Crystal	Space group	Theory	Result
Al$_5$Rh$_6$Ta	Cmmm	DFT-PBEsol	unit cell volume (Z = 2) 328.9 Å³
RuV$_3$	Pm$\bar{3}$n	DFT (LDA)	volume of the conventional unit cell 102.6 Å³; number of atoms in the cell 8; volume per atom 12.83 Å³
SnCu$_2$Ag	F$\bar{4}$3m	DFT-PBEsol	volume of the conventional unit cell 248.6 Å³; number of formula units Z 4; volume per atom 15.54 Å³
NiRhHf$_2$	P4/mmm	DFT-PBEsol	unit-cell volume (Z = 1) 64.85 Å³
IrGaGe	F-43m	DFT (r2SCAN)	conventional cell volume (Z = 4) 205.1 Å³
SnGa$_2$GeS$_6$	Fdd2	DFT-PBE	volume of the conventional unit cell 4061 Å³; number of formula units Z 16
VTaCSi	R3m	MACE-MPA-0 (machine-learned potential)	unit-cell volume (hexagonal axes) 156.1 Å³; number of formula units Z 3
Ga$_3$B$_2$NAs$_4$	R3m	DFT-PBEsol	conventional cell volume (hexagonal axes) 495.6 Å³; number of formula units Z 3